Simulation summary

r2SCAN+rVV10 with HSE06 band edges predicts that orthorhombic V3B4(001)/orthorhombic Ag2SO4(001) (remark: this method failed a lab check: a barrier's change between two metals on one substrate) has an electron barrier of 0.802 eV and a hole barrier of 2.36 eV.
PBEsol gives Ra2ZnF6 [P-3m1] a volume of 15.2 Å³/atom.
r2SCAN predicts that tetragonal Zn2Rh4ZrSi [P4/mmm, no. 123] has a mean interband ε2 from 800 to 2500 nm of 30.
r2SCAN predicts that alpha-LaB3O6 has a shear modulus of 56 GPa and a Young's modulus of 147 GPa.
HSE06+SOC gives p-type carriers in trigonal CuMgLaP2 [P3m1, no. 156] a highest power factor over relaxation time (300 K) of 8.7 ×10¹⁰ W/(m K² s), a highest power factor over relaxation time (600 K) of 30 ×10¹⁰ W/(m K² s) and a highest power factor over relaxation time (900 K) of 58 ×10¹⁰ W/(m K² s).
PBEsol predicts that rhombohedral Re4Zn3Si5O6N10 [R3m, no. 160] has a density of 8.06 g/cm³ and an energy above competing phases of 97 meV/atom.
r2SCAN gives tetragonal In2Pd [I4/mcm, no. 140] (-1.6% isotropic strain within the (100) plane) a volume of 20.2 Å³/atom.
r2SCAN gives orthorhombic Al2MgSc [Cmcm, no. 63] a formation energy of -0.32 eV/atom.
HSE06 gives a pair made of O-site F and O-site C in monoclinic HfO2 a metastable transition level above valence band (+1/0) of 2.73 eV, a metastable transition level below conduction band (+1/0) of 2.96 eV, a metastable transition level above valence band (0/-1) of 2.54 eV and a metastable transition level below conduction band (0/-1) of 3.15 eV.
r2SCAN predicts that Mg5In4 [I4/mmm] has a states at the Fermi level of 0.39 per eV per atom.
r2SCANh gives Pb3Zn3(TeO6)(PO4)2 [P321] a calculated least direct gap of 4.74 eV, a calculated band gap with spin-orbit coupling of 4.33 eV, a density of 6.47 g/cm³ and an energy above competing phases of -25 meV/atom. As measured, it has a band gap of 4.9 eV (trigonal) and a density of 6.469 g/cm³ (trigonal, X-ray density, X-ray diffraction).
r2SCAN gives hexagonal ZnAuZr [P6_3/mmc, no. 194] a states at the Fermi level of 0.46 per eV per atom.
r2SCAN+rVV10 gives monoclinic V2In2O7 [C2/m, no. 12] a shear modulus of 49 GPa and a Young's modulus of 132 GPa.
r2SCAN gives ScPd2Sb [Pmmn] a field gradient Vzz (Sc) of 1.22 ×10²¹ V/m², a field gradient's asymmetry (Sc) of 0.81, a quadrupole coupling size (Sc) of 6.47 MHz, a highest NQR line (Sc) of 1.29 MHz, a field gradient Vzz (Pd) of 2.73 ×10²¹ V/m² and a field gradient's asymmetry (Pd) of 0.43.
MACE-MPA-0 (machine-learned potential) gives Ba3GeO [Imma] (remark: without LO-TO splitting) a highest zone-center phonon of 268 cm-1.
r2SCAN predicts that triclinic PbSnCd2PAs3 [P1, no. 1] (+2% isotropic strain within the (001) plane) has a volume of 28.9 Å³/atom.